tetragonal LaLu₂Cu in P4mm, tetragonal was studied in BEEF-vdW, where its conventional cell volume equals 108.5 Å³ and its number of formula units Z equals 1.
FrAg3S2 in P-3m1 was studied in PBEsol, where its conventional cell volume equals 185.6 Å³ and its number of formula units Z equals 1.
monoclinic VWO₅ in Cc, monoclinic was studied in vdW-DF, where its conventional cell volume (28 atoms) equals 324.9 Å³.
monoclinic Li₃Ga₂AlS₆ in C2/m, monoclinic was studied in WC, where its conventional cell volume (24 atoms) equals 391.8 Å³.
Within HSE06, triclinic Ag₄RuO₅ in P1̄, triclinic is found to have a conventional cell volume (20 atoms) of 288.2 Å³.
Within PBEsol, monoclinic CeFeC₂ in Cc, monoclinic is found to have a conventional cell volume of 196.4 Å³ and a number of formula units Z of 4.
rhombohedral Na₄LiF₅ in R3̄m, rhombohedral was studied in SevenNet-l3i5 (machine-learned potential), where its conventional cell volume (hexagonal axes) equals 361.3 Å³ and its number of atoms in the cell equals 30.
Sc2Al in P63/mmc was studied in BEEF-vdW, where its conventional cell volume equals 127.2 Å³ and its number of atoms in the cell equals 6.
trigonal RaPtPoO₆ in P312, trigonal was studied in r²SCAN, where its conventional cell volume (Z = 1) equals 152.5 Å³.
orthorhombic SnSO₅ in Pnma, orthorhombic was studied in PBE, where its conventional cell volume (Z = 4) equals 436.6 Å³.
Within optB88-vdW, trigonal Hf₄Se₃S₅ in P3m1, trigonal is found to have a conventional cell volume (12 atoms) of 282.5 Å³ and a volume per atom of 23.54 Å³.
Within r2SCAN+SOC, trigonal Zr₂N in P3̄m1, trigonal is found to have a conventional cell volume of 49.25 Å³ and a number of formula units Z of 1.
Within EAM (force field), tetragonal FeCu₃Ni₃ in I4mm, tetragonal is found to have a conventional cell volume of 160.1 Å³ and a number of atoms in the cell of 14.
Within vdW-DF-C09, trigonal YAl₂Si₂ in P3̄m1, trigonal is found to have a conventional cell volume (5 atoms) of 99.39 Å³.
Within r²SCAN, monoclinic Ac₂HgF₈ in C2/m, monoclinic is found to have a conventional cell volume (Z = 2) of 321.4 Å³.
Within HSE06, HfCoP in P-6m2 is found to have a conventional cell volume of 42.22 Å³, a number of atoms in the cell of 3 and a volume per atom of 14.07 Å³.